| Crystal | Space group | Case | Functional | ΔHf [eV/atom] |
|---|---|---|---|---|
| LiAg2AlF6 | Fm-3m | - | r2SCAN | -2.68 |
| In₃Ta₃O₁₂B₂ | P31m, #157 | - | r2SCAN | -2.43 |
| ZnBa₂O₃ | R-3, #148 | no spin | r²SCAN+U | -2.35 |
| AlTb | Pbcm, #57 | - | r2SCAN | -0.49 |
| PtTa₃S₈ | - | free-standing 2D crystal | PET-OMAD-S (machine-learned potential) | -0.84 |
| AuLiF₄ | C2/c, #15 | - | r2SCAN | -1.92 |
| Be₆Li₆K₈GeF₃₀ | P3, #143 | - | r²SCAN+rVV10 | -3.28 |
| SrWO2N | Pmma | - | r2SCAN | -2.21 |
| Li2HgSc2Te5 | R3m | - | r²SCAN+rVV10 | -1.07 |
| PtCdSi | Pnma | - | r2SCAN | -0.36 |
| GdIBrCl | C2/m, #12 | - | r²SCAN+rVV10 | -2.11 |
| Cs2CuBi | Cmcm | - | r²SCAN+rVV10 | -0.32 |
| Heusler PbPd₂Sc | - | - | PBE | -0.65 |
| InLiGeS₄ | Pc, #7 | - | r²SCAN+rVV10 | -0.81 |
| Rh₃Ce | Pm-3m, #221 | - | r2SCAN | -0.66 |
| Si | P6₁22, #178 | - | LAK | 0.07 |